crystal & space group & functional & S_vib at 50 K [J/(mol K)] & S_vib at 100 K [J/(mol K)] & S_vib at 200 K [J/(mol K)] & S_vib at 298 K [J/(mol K)] & S_vib at 600 K [J/(mol K)] & S_vib at 1000 K [J/(mol K)] \\
\hline
orthorhombic ZnTaNbO6 & P2_12_12 & r2SCAN meta-GGA & 9.9 & 40.5 & 110.7 & 171.0 & 304.2 & 413.1 \\
hexagonal RbCa(CO3)F & P-62m & r2SCAN meta-GGA & 23.1 & 64.4 & 130.9 & 178.5 & 276.5 & 357.7 \\
rhombohedral La2MgRuO6 & R-3 & r2SCAN meta-GGA & 17 & 59 & 146 & 219 & 373 & 496 \\
tetragonal TlSb4F13 & I-4 & r2SCAN meta-GGA & 103 & 236 & 441 & 590 & 882 & 1105 \\
tetragonal Ag2ZnSiTe4 & I-4 & r2SCAN+rVV10 & 72.8 & 156.8 & 271.2 & 345.6 & 481.6 & 583.2 \\
tetragonal Cs2NaMnF6 & I4/mmm & r2SCAN+U & 35 & 104 & 224 & 309 & 473 & 599 \\
monoclinic Na3Ga(HPO4)(PO4)(OH) & C2/m & r2SCAN meta-GGA & 24 & 78 & 194 & 292 & 515 & 706 \\
Mg3MnO2(BO3)2 & C2/m & r2SCAN+U & 3 & 24 & 97 & 174 & 360 & 521 \\